Calculated properties

Sb2OSSe in C2/m, #12 was studied in MACE-MPA-0+D3(BJ) (machine-learned potential), where its cell volume V (Z = 4) equals 448.6 Å³ and its volume per atom equals 22.43 Å³. CaCl2 in Pa-3 was studied in r2SCAN+rVV10, where its cell volume V (Z = 4) equals 305.3 Å³ and its volume per atom equals 25.44 Å³.